{"compound": "Sr2Pd3CuSi2", "space_group": "P3m1", "method": "r2SCAN", "energy above hull [meV/atom]": 61, "cohesive energy [eV/atom]": 4.28, "states at Fermi level [per eV per atom]": 0.46, "unenhanced Sommerfeld coefficient [mJ/(mol K²)]": 8.56, "density [g/cm³]": 6.12}
{"compound": "NiIrSb", "space_group": "P4/nmm", "method": "r2SCAN", "energy above hull [meV/atom]": 258, "cohesive energy [eV/atom]": 4.74, "states at Fermi level [per eV per atom]": 0.12, "unenhanced Sommerfeld coefficient [mJ/(mol K²)]": 0.87, "density [g/cm³]": 13.35, "formation energy with spin-orbit coupling [eV/atom]": 0.060}
{"compound": "CaRhZnGe2", "space_group": "No. 119", "method": "r2SCAN", "energy above hull [meV/atom]": 71, "cohesive energy [eV/atom]": 3.91, "states at Fermi level [per eV per atom]": 0.51, "unenhanced Sommerfeld coefficient [mJ/(mol K²)]": 6.00, "density [g/cm³]": 6.47}
{"compound": "Ca2Rh12Si7", "space_group": "No. 174", "method": "r2SCAN", "energy above hull [meV/atom]": 0.0, "cohesive energy [eV/atom]": 5.79, "states at Fermi level [per eV per atom]": 0.46, "unenhanced Sommerfeld coefficient [mJ/(mol K²)]": 22.9, "density [g/cm³]": 8.14}
{"compound": "La3Ni7Zn2", "space_group": "No. 166", "method": "r2SCAN", "energy above hull [meV/atom]": 22, "cohesive energy [eV/atom]": 4.25, "states at Fermi level [per eV per atom]": 0.58, "unenhanced Sommerfeld coefficient [mJ/(mol K²)]": 16.4, "density [g/cm³]": 8.42}
{"compound": "YAu2Zn2Ga2", "space_group": "No. 166", "method": "r2SCAN", "energy above hull [meV/atom]": 84, "cohesive energy [eV/atom]": 3.23, "states at Fermi level [per eV per atom]": 0.33, "unenhanced Sommerfeld coefficient [mJ/(mol K²)]": 5.46, "density [g/cm³]": 9.82, "formation energy with spin-orbit coupling [eV/atom]": -0.445}
{"compound": "Co2PdSe4", "space_group": "No. 12", "method": "r2SCAN", "energy above hull [meV/atom]": 52, "cohesive energy [eV/atom]": 3.68, "states at Fermi level [per eV per atom]": 0.51, "unenhanced Sommerfeld coefficient [mJ/(mol K²)]": 8.33, "density [g/cm³]": 7.23}
{"compound": "Ti2RhAl3", "space_group": "No. 194", "method": "r2SCAN", "energy above hull [meV/atom]": 39, "cohesive energy [eV/atom]": 4.95, "states at Fermi level [per eV per atom]": 0.44, "unenhanced Sommerfeld coefficient [mJ/(mol K²)]": 6.24, "density [g/cm³]": 4.99}
{"compound": "Ti4SbAsN2", "space_group": "P-6m2", "method": "r2SCAN", "energy above hull [meV/atom]": 114, "cohesive energy [eV/atom]": 5.50, "states at Fermi level [per eV per atom]": 0.51, "unenhanced Sommerfeld coefficient [mJ/(mol K²)]": 9.68, "density [g/cm³]": 6.32, "formation energy with spin-orbit coupling [eV/atom]": -1.282}
{"compound": "ThCr2Si2-type NdIr2Si2", "method": "r2SCAN", "remark": "4f levels left out", "energy above hull [meV/atom]": 0.0, "states at Fermi level [per eV per atom]": 0.39, "unenhanced Sommerfeld coefficient [mJ/(mol K²)]": 4.60, "density [g/cm³]": 11.38, "formation energy with spin-orbit coupling [eV/atom]": -1.129}
{"compound": "PdCuSn2", "space_group": "No. 164", "method": "r2SCAN", "energy above hull [meV/atom]": 8, "cohesive energy [eV/atom]": 3.87, "states at Fermi level [per eV per atom]": 0.31, "unenhanced Sommerfeld coefficient [mJ/(mol K²)]": 2.96, "density [g/cm³]": 8.75, "formation energy with spin-orbit coupling [eV/atom]": -0.241}
{"compound": "Sc5Co4Al", "space_group": "No. 123", "method": "r2SCAN", "energy above hull [meV/atom]": 4, "cohesive energy [eV/atom]": 4.61, "states at Fermi level [per eV per atom]": 0.43, "unenhanced Sommerfeld coefficient [mJ/(mol K²)]": 10.0, "density [g/cm³]": 4.94}
{"compound": "TiPd5In4", "space_group": "No. 123", "method": "r2SCAN", "energy above hull [meV/atom]": 14, "cohesive energy [eV/atom]": 4.06, "states at Fermi level [per eV per atom]": 0.41, "unenhanced Sommerfeld coefficient [mJ/(mol K²)]": 9.6, "density [g/cm³]": 10.08}
{"compound": "TiNiRhGe", "space_group": "I-4m2", "method": "r2SCAN", "energy above hull [meV/atom]": 82, "cohesive energy [eV/atom]": 5.30, "states at Fermi level [per eV per atom]": 0.15, "unenhanced Sommerfeld coefficient [mJ/(mol K²)]": 1.40, "density [g/cm³]": 8.74}
{"compound": "Mn2RhSe4", "space_group": "No. 12", "method": "r2SCAN", "energy above hull [meV/atom]": 76, "cohesive energy [eV/atom]": 3.83, "states at Fermi level [per eV per atom]": 0.29, "unenhanced Sommerfeld coefficient [mJ/(mol K²)]": 4.83, "density [g/cm³]": 6.45}
{"compound": "Rh2HfIn", "space_group": "No. 123", "method": "r2SCAN", "energy above hull [meV/atom]": 50, "cohesive energy [eV/atom]": 5.73, "states at Fermi level [per eV per atom]": 0.40, "unenhanced Sommerfeld coefficient [mJ/(mol K²)]": 3.80, "density [g/cm³]": 12.3, "formation energy with spin-orbit coupling [eV/atom]": -0.825}